Computed values

- SrPtGe3 (I4mm): BEEF-vdW average DOS within approximately ±0.2 eV of the Fermi level 0.354 states/eV per atom
- YAg₂ScSe₄ (#10): r2SCAN average QTAIM charge of Ag 0.45 e, average QTAIM charge of Y 1.95 e, average QTAIM charge of Sc 1.82 e, average QTAIM charge of Se -1.17 e
- Ag₂Au₂Zn (#36): r2SCAN bare intraband plasma frequency ħω_p 6.57 eV, smallest eigenvalue of the unscreened plasma frequency tensor 6.01 eV, plasmonic FOM (−Re ε/Im ε) at 633 nm 2.0, solar-weighted absorptance of an optically thick sample 20 %, visible light transmission (VLT) through a 10 nm film 36 %, hyperbolic bandwidth 0.00 eV
- CaLaTe2 (R-3m): r2SCAN+rVV10 magnitude of the La quadrupole coupling constant 4.40 MHz, frequency of the uppermost La NQR line 0.943 MHz, electric field gradient Vzz at Te 0.42 ×10²¹ V/m², Te-site field-gradient asymmetry parameter 0.00
- Cs₂K₄Pd₃C₆ (#20): r2SCAN, from the elastic constants longitudinal sound velocity vl (polycrystalline average) 3.92 km/s, S-wave velocity VS of the polycrystalline aggregate 1.95 km/s, Debye characteristic temperature from elastic data 188 K
- Li₂BeSi (#216): PET-OMat-S (machine-learned potential) (remark: without LO-TO splitting) highest Γ-point phonon frequency 467 cm⁻¹
- Sr₂MnAs₂ (#72): r2SCAN+rVV10 elastic constant C11 71.5 GPa, elastic constant C12 41.8 GPa, elastic constant C13 31.7 GPa, elastic constant C22 89.9 GPa, elastic constant C23 22.2 GPa, elastic constant C33 97.0 GPa
- Dy2NiAs2 (P63/mmc), electrons: r2SCAN + spin-orbit coupling (remark: The undoped crystal's own electrons and holes change the coefficient by 10 μV/K or more up to 10²¹ per cm³ at 300 K, up to 10²¹ at 600 K and up to 10²¹ at 900 K, and the second set's often at heavier doping and lower temperature too. Those values hang on the overlap, and on giving electrons and holes the same relaxation time. r2SCAN can close a real gap. In the DFT code and without spin-orbit coupling, HSE06 gives these bands no gap) thermopower S with 1e+18 carriers/cm³ at room temperature -8 uV/K, thermopower S with 1e+19 carriers/cm³ at room temperature -9 uV/K, thermopower S with 1e+20 carriers/cm³ at room temperature -10 uV/K, thermopower S with 1e+21 carriers/cm³ at room temperature -18 uV/K
- Mg₃SiO (#221): WC mean atomic volume 15 Å³/atom
- SrRhPtGa₂ (#129): r2SCAN avg. Bader vol. (Sr) 17.7 Å^3, avg. Bader vol. (Rh) 21.3 Å^3, avg. Bader vol. (Pt) 27.5 Å^3, avg. Bader vol. (Ga) 15.1 Å^3
- cubic TaN(100) on top of RbHoS₂(101̄4): r2SCAN+rVV10 (remark: this method failed a lab check: work of separation) work of separation W_sep 0.783 J/m²
- Co₂Ni₅Pt₂ (#12): r2SCAN + spin-orbit coupling Co orbital moment for magnetization along the b axis 0.082 μB